Computed values

r²SCAN run on Na5 Ni3 O8 in C2/m finished: proportion of oxygen p states at the valence band edge = 68 %
r²SCAN run on Ba3ReO2N3 in C2/m finished: proportion of oxygen p states at the valence band edge = 68 %